Compound  Symmetry  Method  Result
Cr(BF4)Cl  C2/m  HSE  calculated least direct gap 4.38 eV
K3PdIn3O8  R-3m  HSE  calculated least direct gap 3.57 eV; calculated band gap with spin-orbit coupling 3.08 eV